Calculated properties

Task: estimate the r²SCAN result for rhombohedral BiGaO$_{3}$ (space group R3c).
Answer: unit-cell volume (hexagonal axes, Z = 6) 363.9 Å³

Q: What does r²SCAN give for monoclinic Ti$_{7}$Ni$_{2}$Sb$_{8}$ (space group Cm)?
A: The unit-cell volume is 702.4 Å³ and the number of formula units Z is 2.

Task: estimate the optB86b-vdW result for hexagonal cadmium diphosphide (CdP$_{2}$) (space group P6$_{3}$/mmc).
Answer: unit-cell volume 128.6 Å³ and number of formula units Z 2

Task: estimate the GGA-PBE result for tetragonal Sr$_{3}$Zr$_{2}$HfO$_{9}$ (space group P4/mmm).
Answer: unit-cell volume (15 atoms) 216.4 Å³

Task: estimate the r²SCAN result for PbLuF5 (space group C2/c).
Answer: unit-cell volume (Z = 4) 381.1 Å³

Task: estimate the MACE-MPA-0+D3(BJ) (machine-learned potential) result for GeSiO4 (space group P2).
Answer: unit-cell volume 237.9 Å³, number of atoms in the cell 18 and volume per atom 13.21 Å³

Task: estimate the optB88-vdW result for Y2AlN3 (space group Immm).
Answer: unit-cell volume (Z = 2) 155.2 Å³

Q: What does r2SCAN+rVV10 give for orthorhombic TlCuThSe$_{3}$ (space group Cmcm)?
A: The unit-cell volume (Z = 4) is 646.6 Å³ and the volume per atom is 26.94 Å³.

Task: estimate the DFT-LDA result for PVSe4 (space group P-6m2) (remark: doubtful).
Answer: unit-cell volume (Z = 1) 117.3 Å³

Q: What does MS2 give for InBN2 (space group P-4m2)?
A: The unit-cell volume is 39.52 Å³ and the number of formula units Z is 1.

Q: What does GGA-PBEsol give for Zn4AlGaO7 (space group P63/mmc)?
A: The unit-cell volume is 286.4 Å³ and the number of formula units Z is 2.

Task: estimate the PET-MAD-S 1.6 (machine-learned potential) result for monoclinic InGa$_{2}$Al$_{2}$As$_{5}$ (space group Cm).
Answer: unit-cell volume (20 atoms) 477.6 Å³